Computed values

At the r²SCAN+rVV10 level, monoclinic C$_{13}$H$_{13}$F$_{3}$O$_{3}$S (Cc) shows an energy of formation of -0.39 eV/atom.

According to r²SCAN+rVV10, monoclinic C$_{12}$H$_{22}$Au$_{2}$Cl$_{6}$F$_{4}$P$_{2}$ (C2/m) has an energy of formation of -0.39 eV/atom.

According to DFT (r2SCAN), monoclinic K$_{2}$Cd$_{3}$O$_{4}$ (C2/c) has an energy of formation of -1.26 eV/atom.

According to r²SCAN+rVV10, trigonal TlPa$_{3}$O$_{8}$ (P$\bar{3}$m1) has an energy of formation of -3.51 eV/atom.